{"formula": "Hf₄C₂BiP", "sg": "P-6m2, No. 187", "xc": "r2SCAN", "mean Bader charge (Hf) [e]": 1.76, "mean Bader charge (C) [e]": -2.26, "mean Bader charge (Bi) [e]": -0.92, "mean Bader charge (P) [e]": -1.62}
{"formula": "BiCu2InSe4", "sg": "I-42m", "xc": "r2SCAN+rVV10", "remark": "elastically unstable", "density [g/cm³]": 6.17}
{"formula": "InP₄N₇", "sg": "Pmn2₁, No. 31", "xc": "r2SCAN", "volume [Å³/atom]": 11.9}
{"formula": "pyrostilpnite (Ag₃SbS₃)", "xc": "r2SCAN", "shear modulus [GPa]": 10.3, "Young's modulus [GPa]": 27.6, "Poisson ratio": 0.34, "density [g/cm³]": 5.78, "hydrostatic bulk modulus [GPa]": 29.2, "universal anisotropy index": 0.57, "expt.": "density = 5.94 g/cm³ (pyrostilpnite)"}
{"formula": "molybdenum gold oxide Mo₄Au₃O₁₂", "sg": "Im-3, No. 204", "case": "(001)-plane biaxial strain: -2%", "xc": "PBEsol", "calculated band gap [eV]": 0.00}
{"formula": "cesium copper thorium selenide Cs₂Cu₂ThSe₄", "sg": "C2/m, No. 12", "xc": "r2SCAN+rVV10", "mean electron mass [m_e]": 0.77}
{"formula": "aluminum tantalum oxide AlTaO₄", "sg": "I4₁md, No. 109", "case": "V_O×", "xc": "r2SCAN with the RPA's correction", "energy of a vacancy of O with the RPA's correction [eV]": 6.95}
{"formula": "magnesium gallium oxide MgGa₂O₄", "sg": "Cm, No. 8", "xc": "r2SCAN", "distance to the next valence band [eV]": 0.01}
{"formula": "barium copper scandium telluride BaCuScTe₃", "sg": "Cmcm, No. 63", "xc": "r2SCAN with spin–orbit coupling", "remark": "The undoped crystal's own electrons and holes change the coefficient by 10 μV/K or more up to 10¹⁹ per cm³ at 600 K and up to 10¹⁹ at 900 K, and the second set's often at heavier doping and lower temperature too. Those values hang on the gap, and on giving electrons and holes the same relaxation time. r2SCAN usually makes a gap too narrow. HSE06 gives these bands a gap of 0.60 eV", "undoped Seebeck coefficient (300 K) [μV/K]": 137, "undoped Seebeck coefficient (600 K) [μV/K]": 58, "undoped Seebeck coefficient (900 K) [μV/K]": 39}
{"formula": "C₁₂H₈BrCuN₂", "sg": "P-1, No. 2", "xc": "r2SCAN+rVV10", "mean Bader charge (N) [e]": -1.32, "mean Bader charge (H) [e]": 0.09, "mean Bader charge (Cu) [e]": 0.68, "mean Bader charge (C) [e]": 0.16, "mean Bader charge (Br) [e]": -0.65}
{"formula": "Ta-Mo-Be compound TaMo₂Be₂", "sg": "P4/mbm, No. 127", "xc": "r2SCAN", "shear modulus [GPa]": 158, "Young's modulus [GPa]": 384}
{"formula": "magnesium chromium nitride Mg₃CrN₄", "sg": "Pmn2₁, No. 31", "case": "p-type conduction", "xc": "HSE06 with spin–orbit coupling", "Seebeck coefficient at 900 K (doping 1e+18 per cm³) [μV/K]": 819, "Seebeck coefficient at 900 K (doping 1e+19 per cm³) [μV/K]": 620, "Seebeck coefficient at 900 K (doping 1e+20 per cm³) [μV/K]": 423, "Seebeck coefficient at 900 K (doping 1e+21 per cm³) [μV/K]": 232}